DFT results

Q: What does r2SCAN meta-GGA give for Y4GaGe3 (#25)?
A: The interband contribution to ε_2 at 0.5 eV is 26, the interband contribution to ε_2 at 0.75 eV is 22, the interband contribution to ε_2 at 1 eV is 19, the interband contribution to ε_2 at 1.25 eV is 15, the interband contribution to ε_2 at 1.5 eV is 11 and the interband contribution to ε_2 at 2 eV is 12.

Task: estimate the r2SCAN+U result for Li2Mn3GaO8 (C2/m).
Answer: lithium electric field gradient (V_zz) -0.027 ×10²¹ V/m², η of the EFG at Li 0.08, magnitude of e²qQ/h at the Li site 0.026 MHz, highest ν_NQR(Li) 0.013 MHz, gallium electric field gradient (V_zz) -3.86 ×10²¹ V/m² and η of the EFG at Ga 0.65

Q: What does r2SCAN+rVV10 give for Y2MnSe4 (#227) (T = 600 K)?
A: The cubic force at classical thermal amplitudes (% of harmonic) is 28, the four-phonon percentage of the total scattering rate of heat-carrying phonons is 17 and the percentage of lattice thermal conductivity from wave-like tunnelling is 11.

Task: estimate the r2SCAN meta-GGA result for La2CoRh4P3 (#115).
Answer: 5d orbital population per La atom (occupied states) 2.3, occupied La 5d band center relative to the Fermi level -3.06 eV, 4f orbital population per La atom (occupied states) 0.2, occupied La 4f band center relative to the Fermi level -2.26 eV, 3d orbital population per Co atom (occupied states) 7.6 and occupied Co 3d band center relative to the Fermi level -3.22 eV

Q: What does r2SCAN+D3(BJ) give for AsAt3 (#148)?
A: The elastic constant C13 is 6.41 GPa, the elastic constant C33 is 21.93 GPa, the elastic constant C44 is 6.97 GPa and the ν_VRH is 0.230.

Task: estimate the r2SCAN meta-GGA result for Ni2HfSi (#194).
Answer: density of states at the Fermi level with spin-orbit coupling 0.68 per eV per atom and cohesive energy per atom with spin-orbit coupling (SOC) 5.71 eV/atom

Task: estimate the r2SCAN meta-GGA result for CaIn3 (#194).
Answer: 5s orbital population per In atom (occupied states) 1.3, occupied In 5s band center relative to the Fermi level -5.04 eV, 5p orbital population per In atom (occupied states) 2.1 and occupied In 5p band center relative to the Fermi level -2.78 eV

Q: What does HSE06 hybrid DFT give for Ag3InF6 (#167)?
A: The calculated smallest direct gap is 2.85 eV and the calculated band gap including spin-orbit coupling is 2.76 eV.

Task: estimate the r2SCAN+U result for CoAu2InO6 (C2/c).
Answer: effective mass of electrons at an angle of 5° to the crystallographic a axis 1.5 mₑ, electron effective mass m_e* at 5° from the (001) normal 2.5 mₑ and m_e* along b 3.7 mₑ

Task: estimate the revTPSS result for C15 ZrMo2 (#227).
Answer: modulus of elasticity in shear (isotropic) 64.0 GPa, polycrystalline elastic modulus E 174 GPa, orientation-averaged Poisson's ratio 0.357, elastic constant C11 277 GPa, elastic constant C12 166 GPa and elastic constant C13 166 GPa
Experiment gives it a shear modulus of 66.1 GPa (C15 Laves, polycrystal, sample with 5% Mo, corrected for porosity, ultrasonic pulse-echo).

Q: What does r2SCAN and r2SCAN+rVV10 give for W3MoSe4S4 (#187)?
A: The wavenumber of the highest-lying longitudinal polar phonon is 429 cm^-1.

Task: estimate the PET-OMAD-S (machine-learned potential) result for Ba2ZnSi (R3m).
Answer: softest optical mode frequency at q = 0 (negative if unstable) 57.59 cm^-1

Q: What does r2SCAN+rVV10 and r2SCAN give for Al2BiP (#122)?
A: The maximum e_33 over all directions is 0.13 C/m², the largest longitudinal piezoelectric charge coefficient is 1.4 pC/N, the maximum shear piezoelectric charge constant is 2.7 pC/N, the absolute value of the hydrostatic piezoelectric modulus d_h is 0.0 pC/N, the maximum g_33 over all directions is 12.0 mV m/N and the highest electromechanical coupling constant K² (thickness mode) is 0.1 %.

Q: What does r2SCAN meta-GGA give for ZnCdAl2As2O2 (P21)?
A: The E_form is -1.12 eV/atom.

Q: What does r2SCAN+rVV10 with HSE06 band edges give for Te vacancy in LiAlTe2 (I-42d)?
A: The charge-state transition level (+2/0) referenced to the VBM is 0.84 eV, the charge-state transition level (+2/0) under the CBM is 2.25 eV, the charge-state transition level (0/−1) referenced to the VBM is 2.58 eV, the charge-state transition level (0/−1) under the CBM is 0.50 eV, the charge-state transition level (−1/−2) referenced to the VBM is 2.65 eV and the charge-state transition level (−1/−2) under the CBM is 0.43 eV.

Task: estimate the r2SCAN+rVV10 result for C10H22O4SeSn2 (#2).
Answer: elastic modulus c45 -0.1 GPa, elastic modulus c46 -1.3 GPa and elastic modulus c56 0.1 GPa

Q: What does r2SCAN+rVV10 give for NbWTe4 (#8)?
A: The ⟨γ⟩_Wulff is 0.42 J m-2, the dominant facet family's share of the equilibrium crystal shape (ECS) area is 53 %, the degree of flatness of the equilibrium particle shape is 2.87, the elongation of the equilibrium crystal shape is 1.03, the sphericity of the equilibrium crystal shape is 0.77 and the E_f of a 5 nm nanoparticle is -0.205 eV/atom.

Task: estimate the r2SCAN meta-GGA result for Zr2PN (P63/mmc).
Answer: mean Bader basin volume V_Bader of Zr 12.7 Å3, mean Bader basin volume V_Bader of P 21.9 Å3 and mean Bader basin volume V_Bader of N 13.3 Å3

Q: What does HSE06 hybrid DFT give for Na4Mn3ZrSe8 (R-3m)?
A: The calculated energy gap for one spin direction is 2.18 eV.

Q: What does GW (G₀W₀@r2SCAN) give for MgCdZn2O4 (#121)?
A: The calculated energy band gap is 2.87 eV.

Q: What does r2SCAN+rVV10 give for the TaN(100)–ML SnS interface (remark: the sheet didn't stay whole)?
A: The interfacial spacing is 2.749 Å and the contact work function is 3.158 eV.

Q: What does r2SCAN meta-GGA give for Ti4Ni2As3 (#38)?
A: The nickel electric field gradient (V_zz) is 1.13 ×10²¹ V/m², the η of the EFG at Ni is 0.37, the magnitude of e²qQ/h at the Ni site is 4.43 MHz and the highest ν_NQR(Ni) is 2.26 MHz.

Q: What does r2SCAN + SOC give for n-type conduction in AgGaSeS (#24)?
A: The peak relaxation-time-normalized power factor at 300 K is 1.5 ×10¹⁰ W/(m K² s), the peak relaxation-time-normalized power factor at 600 K is 4.1 ×10¹⁰ W/(m K² s) and the peak relaxation-time-normalized power factor at 900 K is 7.3 ×10¹⁰ W/(m K² s).

Q: What does HISS give for AuZn2AlTe4 (I-42m)?
A: The B_0 is 55 GPa.

Q: What does r2SCAN + SOC give for valence-band holes in In6TeO12 (#148) (remark: The holes are so heavy that they may hop rather than move in bands, which the calculation assumes)?
A: The Seebeck coefficient at 600 K and a carrier concentration of 1e+18 cm⁻³ is 879 uV/K, the Seebeck coefficient at 600 K and a carrier concentration of 1e+19 cm⁻³ is 681 uV/K, the Seebeck coefficient at 600 K and a carrier concentration of 1e+20 cm⁻³ is 483 uV/K and the Seebeck coefficient at 600 K and a carrier concentration of 1e+21 cm⁻³ is 286 uV/K.

Q: What does r2SCAN + SOC give for VRhPdCu (P4mm)?
A: The orbital contribution to the V magnetic moment with spins oriented along the c axis is -0.007 Bohr magnetons.

Task: estimate the PET-OMAD-S (machine-learned potential) result for Ga2Sn2Bi (#127) (remark: without LO-TO splitting).
Answer: highest phonon wavenumber at q = 0 (without LO–TO splitting) 146 cm^-1

Task: estimate the r2SCAN meta-GGA result for PrMgSn (#62).
Answer: elastic modulus c11 102 GPa, elastic modulus c12 41.3 GPa, elastic modulus c13 34.0 GPa, elastic modulus c22 105 GPa, elastic modulus c23 40.8 GPa and elastic modulus c33 78.4 GPa

Q: What does r2SCAN+rVV10 give for RaCeAs2 (#166)?
A: The effective mass of electrons is 30.00 mₑ.

Q: What does r2SCAN meta-GGA give for a MgPdSi(100) slab (#14) (top layer Pd, then MgSi)?
A: The displacement of surface palladium atoms away from the middle of the slab is -0.33 Å.

Task: estimate the r2SCAN meta-GGA result for CuAsSe (Pbcn) (at 300 K).
Answer: wavenumber below which modes carry 50% of the heat in a polycrystal with 100 nm grains 43 cm^-1 and wavenumber below which modes carry 90% of the heat in a polycrystal with 100 nm grains 105 cm^-1

Task: estimate the HSE06 hybrid DFT result for Ca5Al2As6 (#55).
Answer: calculated energy band gap 0.95 eV